Simulation summary

Nd3YAl4O12 (space group R-3c, no. 167), temperature: 1000 / self-consistent phonons (a learned potential corrected by r²SCAN, on DFT's structure as the potential relaxed it when warm) / SCPH phonon entropy Sph(1000 K) from an ML potential with an r²SCAN correction 874 J/(mol K) / temperature above which the structure is dynamically stable by SCPH with a machine-learning potential corrected to r2SCAN 0.0 K / anharmonicity measure σ^A at 1000 K without zero-point motion (SCPH, r2SCAN-corrected potential) 0.34